Calculated properties

According to PET-MAD-S 1.6+D3(BJ) (machine-learned potential), tetragonal PbSi4C5 in I-4m2 has a bulk elastic modulus of 191 GPa. According to r²SCAN, tetragonal Ce2Co4GeP3 in P-4m2 has a μ_0M of 0.077 T and a spin polarization P at the Fermi energy of 9 %. According to r²SCAN, a neutral Pd vacancy in full-Heusler ScPd2Sn (Pd-rich regime) has a formation enthalpy of 1.01 eV. Experiment gives YCl3 (C2/m) a density of 2.67 g/cm³. At the r²SCAN+rVV10 level, monoclinic YCl3 in C2/m shows a modulus of rigidity of 6.3 GPa, an elastic modulus of 16.1 GPa, a Poisson's ratio of 0.29, a theoretical density of 2.71 g cm⁻³, a bulk modulus under hydrostatic loading of 11.7 GPa and a universal elastic anisotropy index of 0.85. According to PET-OMat-S (machine-learned potential), orthorhombic VWIrNi in Pmmm has a lowest ω_opt(Γ) (< 0 if imaginary) of 121.4 cm⁻¹. According to r²SCAN+rVV10, hexagonal Y4BiAs3 in P63/mmc has an elastic constant C11 of 128 GPa, an elastic constant C12 of 44.4 GPa, an elastic constant C13 of 54.1 GPa, an elastic constant C33 of 135 GPa and an elastic constant C44 of 66.5 GPa. According to r²SCAN+rVV10, trigonal Rb3TlAu6Se5 in P31m has an energy above the ground-state hull of 32 meV/atom, a cohesive energy of 3.29 eV atom⁻¹, a theoretical density of 7.46 g cm⁻³ and a spin-orbit-corrected formation energy per atom of -0.516 eV atom⁻¹. At the r²SCAN level, tetragonal SrNi4SbAs2 in P4/mmm shows a plasma frequency of 4.44 eV, a Fermi velocity v_F (rms) of 4.38 ×10⁵ m/s, a ρ_0 × λ of 11.3 ×10⁻¹⁶ Ω m², a minimum plasma frequency of 2.64 eV, a largest principal plasma frequency of 5.11 eV and a ρ_0λ along the best axis of 8.52 ×10⁻¹⁶ Ω m².